Calculated properties

We ran r2SCAN+U+rVV10 on triclinic VSe$_2$F$_5$ (space group No. 2) and found that its Pugh's ductility index (B/G) is 1.67, its longitudinal elastic wave velocity (v$_l$) is 3.99 km s⁻¹, its v$_t$ is 2.30 km s⁻¹, its average speed of sound is 2.56 km s⁻¹, its characteristic Debye temperature Θ is 304 K and its minimum lattice thermal conductivity is 0.76 W m⁻¹ K⁻¹.
When hexagonal Zn$_2$Sn$_3$O$_8$ (space group No. 186) is calculated with DFT (r2SCAN), the Pugh's ductility index (B/G) is 2.63, the longitudinal elastic wave velocity (v$_l$) is 5.73 km s⁻¹, the v$_t$ is 2.88 km s⁻¹, the average speed of sound is 3.23 km s⁻¹, the characteristic Debye temperature Θ is 418 K and the minimum lattice thermal conductivity is 1.2 W m⁻¹ K⁻¹.
We ran r2SCAN+rVV10 on Cd2TeSe (space group R3m) and found that its Pugh's ductility index (B/G) is 3.41, its longitudinal elastic wave velocity (v$_l$) is 3.40 km s⁻¹, its v$_t$ is 1.56 km s⁻¹, its average speed of sound is 1.76 km s⁻¹, its characteristic Debye temperature Θ is 166 K and its minimum lattice thermal conductivity is 0.36 W m⁻¹ K⁻¹.
When orthorhombic Nb$_2$MnRh$_3$ (space group No. 65) is calculated with DFT (r2SCAN) (remark: metallic, and in good metals electrons carry most of the heat), the Pugh's ductility index (B/G) is 2.41, the longitudinal elastic wave velocity (v$_l$) is 5.66 km s⁻¹, the v$_t$ is 2.93 km s⁻¹, the average speed of sound is 3.28 km s⁻¹, the characteristic Debye temperature Θ is 395 K and the minimum lattice thermal conductivity is 1.1 W m⁻¹ K⁻¹.
When BaZnCo2F8 (space group P-1) is calculated with r2SCAN+U, the Pugh's ductility index (B/G) is 2.24, the longitudinal elastic wave velocity (v$_l$) is 4.29 km s⁻¹, the v$_t$ is 2.27 km s⁻¹, the average speed of sound is 2.54 km s⁻¹, the characteristic Debye temperature Θ is 311 K and the minimum lattice thermal conductivity is 0.83 W m⁻¹ K⁻¹.
When orthorhombic ThV$_2$O$_6$(SeO$_3$) (space group No. 57) is calculated with DFT (r2SCAN), the Pugh's ductility index (B/G) is 2.74, the longitudinal elastic wave velocity (v$_l$) is 5.57 km s⁻¹, the v$_t$ is 2.76 km s⁻¹, the average speed of sound is 3.10 km s⁻¹, the characteristic Debye temperature Θ is 385 K and the minimum lattice thermal conductivity is 1.1 W m⁻¹ K⁻¹.
When Ti2IrIn (space group P4/mmm) is calculated with DFT (r2SCAN) (remark: metallic, and in good metals electrons carry most of the heat), the Pugh's ductility index (B/G) is 1.69, the longitudinal elastic wave velocity (v$_l$) is 5.09 km s⁻¹, the v$_t$ is 2.92 km s⁻¹, the average speed of sound is 3.25 km s⁻¹, the characteristic Debye temperature Θ is 375 K and the minimum lattice thermal conductivity is 0.92 W m⁻¹ K⁻¹.
We ran DFT (r2SCAN) on monoclinic Rh$_2$In$_5$ (space group No. 12) (remark: metallic, and in good metals electrons carry most of the heat) and found that its Pugh's ductility index (B/G) is 2.83, its longitudinal elastic wave velocity (v$_l$) is 3.91 km s⁻¹, its v$_t$ is 1.92 km s⁻¹, its average speed of sound is 2.15 km s⁻¹, its characteristic Debye temperature Θ is 235 K and its minimum lattice thermal conductivity is 0.58 W m⁻¹ K⁻¹.
We ran DFT (r2SCAN) on Pd4Au4In (space group I4/mmm) (remark: metallic, and in good metals electrons carry most of the heat) and found that its Pugh's ductility index (B/G) is 3.85, its longitudinal elastic wave velocity (v$_l$) is 3.80 km s⁻¹, its v$_t$ is 1.67 km s⁻¹, its average speed of sound is 1.88 km s⁻¹, its characteristic Debye temperature Θ is 220 K and its minimum lattice thermal conductivity is 0.61 W m⁻¹ K⁻¹.
When hexagonal Pd$_6$Ga$_2$P (space group No. 189) is calculated with DFT (r2SCAN) (remark: metallic, and in good metals electrons carry most of the heat), the Pugh's ductility index (B/G) is 3.65, the longitudinal elastic wave velocity (v$_l$) is 4.80 km s⁻¹, the v$_t$ is 2.15 km s⁻¹, the average speed of sound is 2.43 km s⁻¹, the characteristic Debye temperature Θ is 296 K and the minimum lattice thermal conductivity is 0.85 W m⁻¹ K⁻¹.
When tetragonal Sc$_5$ZrIn$_4$ (space group No. 123) is calculated with DFT (r2SCAN) (remark: metallic, and in good metals electrons carry most of the heat), the Pugh's ductility index (B/G) is 1.76, the longitudinal elastic wave velocity (v$_l$) is 4.74 km s⁻¹, the v$_t$ is 2.70 km s⁻¹, the average speed of sound is 3.00 km s⁻¹, the characteristic Debye temperature Θ is 316 K and the minimum lattice thermal conductivity is 0.71 W m⁻¹ K⁻¹.
When orthorhombic ScMnB$_4$ (space group No. 55) is calculated with DFT (r2SCAN) (remark: metallic, and in good metals electrons carry most of the heat), the Pugh's ductility index (B/G) is 1.07, the longitudinal elastic wave velocity (v$_l$) is 10.4 km s⁻¹, the v$_t$ is 6.73 km s⁻¹, the average speed of sound is 7.39 km s⁻¹, the characteristic Debye temperature Θ is 1067 K and the minimum lattice thermal conductivity is 3.1 W m⁻¹ K⁻¹.
We ran DFT (r2SCAN) on monoclinic Sc$_8$RhGa$_2$ (space group No. 12) (remark: metallic, and in good metals electrons carry most of the heat) and found that its Pugh's ductility index (B/G) is 2.42, its longitudinal elastic wave velocity (v$_l$) is 5.16 km s⁻¹, its v$_t$ is 2.66 km s⁻¹, its average speed of sound is 2.98 km s⁻¹, its characteristic Debye temperature Θ is 321 K and its minimum lattice thermal conductivity is 0.76 W m⁻¹ K⁻¹.
We ran r2SCAN+U on orthorhombic Ba$_2$Sm$_2$Fe$_4$O$_{11}$ (space group No. 65) and found that its Pugh's ductility index (B/G) is 1.92, its longitudinal elastic wave velocity (v$_l$) is 6.34 km s⁻¹, its v$_t$ is 3.51 km s⁻¹, its average speed of sound is 3.92 km s⁻¹, its characteristic Debye temperature Θ is 500 K and its minimum lattice thermal conductivity is 1.4 W m⁻¹ K⁻¹.
When monoclinic Cu$_2$ZrTe$_2$S (space group No. 12) is calculated with DFT (r2SCAN), the Pugh's ductility index (B/G) is 1.92, the longitudinal elastic wave velocity (v$_l$) is 3.43 km s⁻¹, the v$_t$ is 1.90 km s⁻¹, the average speed of sound is 2.12 km s⁻¹, the characteristic Debye temperature Θ is 218 K and the minimum lattice thermal conductivity is 0.48 W m⁻¹ K⁻¹.
We ran DFT (r2SCAN) on tetragonal BaSm$_2$Sc$_2$O$_7$ (space group No. 136) and found that its Pugh's ductility index (B/G) is 1.89, its longitudinal elastic wave velocity (v$_l$) is 6.33 km s⁻¹, its v$_t$ is 3.53 km s⁻¹, its average speed of sound is 3.93 km s⁻¹, its characteristic Debye temperature Θ is 485 K and its minimum lattice thermal conductivity is 1.3 W m⁻¹ K⁻¹.
When ZnGaON (space group Pmc21) is calculated with DFT (r2SCAN), the Pugh's ductility index (B/G) is 2.33, the longitudinal elastic wave velocity (v$_l$) is 6.69 km s⁻¹, the v$_t$ is 3.50 km s⁻¹, the average speed of sound is 3.91 km s⁻¹, the characteristic Debye temperature Θ is 514 K and the minimum lattice thermal conductivity is 1.5 W m⁻¹ K⁻¹.
When orthorhombic BaB$_2$S$_6$ (space group No. 64) is calculated with DFT (r2SCAN), the Pugh's ductility index (B/G) is 1.98, the longitudinal elastic wave velocity (v$_l$) is 4.23 km s⁻¹, the v$_t$ is 2.33 km s⁻¹, the average speed of sound is 2.59 km s⁻¹, the characteristic Debye temperature Θ is 278 K and the minimum lattice thermal conductivity is 0.64 W m⁻¹ K⁻¹.
We ran DFT (r2SCAN) on orthorhombic Sc$_7$Ir$_2$Te$_2$ (space group No. 44) (remark: metallic, and in good metals electrons carry most of the heat) and found that its Pugh's ductility index (B/G) is 2.40, its longitudinal elastic wave velocity (v$_l$) is 4.50 km s⁻¹, its v$_t$ is 2.33 km s⁻¹, its average speed of sound is 2.61 km s⁻¹, its characteristic Debye temperature Θ is 277 K and its minimum lattice thermal conductivity is 0.65 W m⁻¹ K⁻¹.
When Ba2GaAsO (space group P21/m) is calculated with r2SCAN+rVV10, the Pugh's ductility index (B/G) is 2.45, the longitudinal elastic wave velocity (v$_l$) is 3.49 km s⁻¹, the v$_t$ is 1.79 km s⁻¹, the average speed of sound is 2.01 km s⁻¹, the characteristic Debye temperature Θ is 200 K and the minimum lattice thermal conductivity is 0.44 W m⁻¹ K⁻¹.
When trigonal InGeSe$_3$ (space group No. 162) is calculated with r2SCAN+rVV10, the Pugh's ductility index (B/G) is 1.80, the longitudinal elastic wave velocity (v$_l$) is 3.19 km s⁻¹, the v$_t$ is 1.80 km s⁻¹, the average speed of sound is 2.00 km s⁻¹, the characteristic Debye temperature Θ is 202 K and the minimum lattice thermal conductivity is 0.43 W m⁻¹ K⁻¹.
When rhombohedral Li$_3$RhF$_6$ (space group No. 148) is calculated with DFT (r2SCAN), the Pugh's ductility index (B/G) is 2.60, the longitudinal elastic wave velocity (v$_l$) is 4.79 km s⁻¹, the v$_t$ is 2.41 km s⁻¹, the average speed of sound is 2.71 km s⁻¹, the characteristic Debye temperature Θ is 368 K and the minimum lattice thermal conductivity is 1.1 W m⁻¹ K⁻¹.
We ran DFT (r2SCAN) on monoclinic Rb$_2$Sb$_2$OF$_{10}$ (space group No. 14) and found that its Pugh's ductility index (B/G) is 1.86, its longitudinal elastic wave velocity (v$_l$) is 2.55 km s⁻¹, its v$_t$ is 1.43 km s⁻¹, its average speed of sound is 1.59 km s⁻¹, its characteristic Debye temperature Θ is 184 K and its minimum lattice thermal conductivity is 0.46 W m⁻¹ K⁻¹.
When BaSnTe2 (space group P21/c) is calculated with r2SCAN+rVV10, the Pugh's ductility index (B/G) is 1.74, the longitudinal elastic wave velocity (v$_l$) is 2.42 km s⁻¹, the v$_t$ is 1.38 km s⁻¹, the average speed of sound is 1.53 km s⁻¹, the characteristic Debye temperature Θ is 137 K and the minimum lattice thermal conductivity is 0.26 W m⁻¹ K⁻¹.